Simulation summary

crystal & symmetry & functional & remark & result \\
\hline
SrIr$_{2}$As$_{2}$ & P3$_{2}$21 & r2SCAN shifted to the HSE06 gap & - & calculated absorption onset energy minus bandgap 0.04 eV; photon energy hν at the 10 per micron onset of direct absorption 0.64 eV; direct absorption coefficient at 589 nm 63 per μm; photovoltaic efficiency limit of a 0.5 μm film from direct optical transitions 13.3 % \\
SrBi$_{7}$Ti$_{6}$O$_{24}$ & P1 & r2SCAN shifted to the HSE06 gap & - & calculated absorption onset energy minus bandgap 0.48 eV; photon energy hν at the 10 per micron onset of direct absorption 4.28 eV; direct absorption coefficient at 589 nm 4.3 per μm; photovoltaic efficiency limit of a 0.5 μm film from direct optical transitions 16.6 % \\
PSe2 & C2/m & r2SCAN+rVV10 shifted to the HSE06 gap & - & calculated absorption onset energy minus bandgap 0.23 eV; photon energy hν at the 10 per micron onset of direct absorption 1.46 eV; direct absorption coefficient at 589 nm 40 per μm; photovoltaic efficiency limit of a 0.5 μm film from direct optical transitions 23.6 % \\
BeTe (beryllium telluride) & P4$_{2}$/mnm & r2SCAN shifted to the HSE06 gap with spin–orbit coupling & - & calculated absorption onset energy minus bandgap 1.31 eV; photon energy hν at the 10 per micron onset of direct absorption 4.27 eV; direct absorption coefficient at 589 nm 0.00 per μm; photovoltaic efficiency limit of a 0.5 μm film from direct optical transitions 1.2 % \\
TlAg2HgF8 & F222 & r2SCAN shifted to the HSE06 gap & - & calculated absorption onset energy minus bandgap 0.04 eV; photon energy hν at the 10 per micron onset of direct absorption 1.62 eV; direct absorption coefficient at 589 nm 0.88 per μm; photovoltaic efficiency limit of a 0.5 μm film from direct optical transitions 26.7 % \\
RbTlIn$_{2}$Br$_{4}$ & P2/m & r2SCAN+rVV10 shifted to the HSE06 gap & - & calculated absorption onset energy minus bandgap 0.08 eV; photon energy hν at the 10 per micron onset of direct absorption 3.40 eV; direct absorption coefficient at 589 nm 0.00 per μm; photovoltaic efficiency limit of a 0.5 μm film from direct optical transitions 10.4 % \\
Tb$_{3}$CuSiSe$_{7}$ & P6$_{3}$ & r2SCAN shifted to the HSE06 gap & 4f levels left out & calculated absorption onset energy minus bandgap 0.50 eV; photon energy hν at the 10 per micron onset of direct absorption 3.31 eV; direct absorption coefficient at 589 nm 0.00 per μm; photovoltaic efficiency limit of a 0.5 μm film from direct optical transitions 6.0 % \\
PbSn$_{2}$I$_{6}$ & R$\bar{3}$m & r2SCAN shifted to the HSE06 gap with spin–orbit coupling & - & calculated absorption onset energy minus bandgap 0.33 eV; photon energy hν at the 10 per micron onset of direct absorption 2.76 eV; direct absorption coefficient at 589 nm 0.51 per μm; photovoltaic efficiency limit of a 0.5 μm film from direct optical transitions 17.8 % \\
Ir$_{2}$Se$_{3}$ (iridium(III) selenide) & R$\bar{3}$c & r2SCAN shifted to the HSE06 gap & - & calculated absorption onset energy minus bandgap 0.36 eV; photon energy hν at the 10 per micron onset of direct absorption 1.90 eV; direct absorption coefficient at 589 nm 28 per μm; photovoltaic efficiency limit of a 0.5 μm film from direct optical transitions 21.9 % \\
LaPaN$_{2}$Te & I4mm & r2SCAN shifted to the HSE06 gap & - & calculated absorption onset energy minus bandgap 0.07 eV; photon energy hν at the 10 per micron onset of direct absorption 2.43 eV; direct absorption coefficient at 589 nm 1.0 per μm; photovoltaic efficiency limit of a 0.5 μm film from direct optical transitions 19.8 % \\
TiVMo$_{2}$O$_{6}$ & R3 & r2SCAN+U shifted to the HSE06 gap & - & calculated absorption onset energy minus bandgap 0.31 eV; photon energy hν at the 10 per micron onset of direct absorption 2.17 eV; direct absorption coefficient at 589 nm 0.00 per μm; photovoltaic efficiency limit of a 0.5 μm film from direct optical transitions 15.5 % \\
K$_{2}$CuAuBr$_{6}$ & I4/mmm & r2SCAN+rVV10 shifted to the HSE06 gap & - & calculated absorption onset energy minus bandgap 0.09 eV; photon energy hν at the 10 per micron onset of direct absorption 0.75 eV; photovoltaic efficiency limit of a 0.5 μm film from direct optical transitions 18.8 % \\
Sr2HgOsO6 & R3 & r2SCAN shifted to the HSE06 gap & - & calculated absorption onset energy minus bandgap 0.05 eV; photon energy hν at the 10 per micron onset of direct absorption 1.47 eV; direct absorption coefficient at 589 nm 29 per μm; photovoltaic efficiency limit of a 0.5 μm film from direct optical transitions 30.4 % \\
Na$_{3}$Mn$_{2}$TaS$_{6}$ & C2/m & r2SCAN shifted to the HSE06 gap & - & calculated absorption onset energy minus bandgap 0.10 eV; photon energy hν at the 10 per micron onset of direct absorption 1.87 eV; direct absorption coefficient at 589 nm 30 per μm; photovoltaic efficiency limit of a 0.5 μm film from direct optical transitions 28.2 % \\
GeSCl & Cm & r2SCAN+rVV10 shifted to the HSE06 gap & - & calculated absorption onset energy minus bandgap 0.26 eV; photon energy hν at the 10 per micron onset of direct absorption 3.81 eV; direct absorption coefficient at 589 nm 0.00 per μm; photovoltaic efficiency limit of a 0.5 μm film from direct optical transitions 8.0 % \\
RbLiU$_{2}$Se$_{5}$ & I4/mcm & r2SCAN+rVV10 shifted to the HSE06 gap & - & calculated absorption onset energy minus bandgap 0.07 eV; photon energy hν at the 10 per micron onset of direct absorption 1.43 eV; direct absorption coefficient at 589 nm 16 per μm; photovoltaic efficiency limit of a 0.5 μm film from direct optical transitions 30.1 % \\